First-principles data

crystal  symmetry  method  result
MgGa2Te2Se2  P1  r2SCAN+rVV10  C11 50.1 GPa; C12 22.3 GPa; C13 31.5 GPa; C22 50.5 GPa; C23 30.4 GPa; C33 52.2 GPa
Co<sub>2</sub>CeSi<sub>2</sub>  I4/mmm, #139  r²SCAN  μ<sub>0M</sub> 0.068 T; spin polarization of the density of states at the Fermi level 12 %